Computed values

compound, space group, theory, result
ReSi18N30H11, P1, DFT (r2SCAN), conventional cell volume 618.6 Å³; number of formula units Z 1
Hf-Ga compound Hf2Ga, I4/mcm, DFT (r2SCAN), conventional cell volume 235.0 Å³; number of atoms in the cell 12; volume per atom 19.58 Å³
VWGeSi3, Amm2, DFT (PBE), conventional cell volume (Z = 2) 164.8 Å³
TiVC, R-3m, SevenNet-0 (machine-learned potential), conventional cell volume (hexagonal axes) 219.0 Å³; number of atoms in the cell 18; volume per atom 12.17 Å³